Computed values

crystal & space group & theory & remark & result \\
\hline
ThFeAsN & P4/nmm & DFT-r2SCAN & - & total spin moment 0.00 μB/formula unit \\
Y2Mn3RuSi4 & P-4m2 & HISS & - & total spin moment 11.75 μB per formula unit \\
Ca$_{2}$Ge$_{2}$Si & I4$_{1}$/amd & DFT-r2SCAN & - & total magnetic moment per formula unit 0.00 μB \\
La$_{8}$LuSc$_{7}$O$_{24}$ & P$\bar{1}$ & DFT-HSE06 & - & magnetic moment per formula unit 0.00 μB \\
TmSF & P6$_{3}$/mmc & DFT-r2SCAN & 4f moments left out & net moment per formula unit 0.00 μB \\
MnHfO$_{3}$ & R3c & r2SCAN+U & - & total magnetization per formula unit 0.00 Bohr magnetons \\
GeSiSe$_{3}$ & C2/m & r2SCAN+D4 & - & net magnetic moment 0.00 μB per formula unit \\
LaF$_{3}$ & I4/mmm & DFT-r2SCAN & - & net moment per formula unit 0.00 μB \\